At the r2SCAN level, the point defect N(i) in Al7Sr8 in P213 shows an interstitial nitrogen binding energy of 1.69 eV, a ΔV on adding one N atom of -5.9 Å^3 and a N-induced change in net cell magnetic moment (one atom added) of -2.45 μ_B. According to r2SCAN, the point defect N(i) in BNZr2 in Cmcm has an interstitial nitrogen binding energy of 2.17 eV, a ΔV on adding one N atom of 4.1 Å^3 and a N-induced change in net cell magnetic moment (one atom added) of 0.00 μ_B.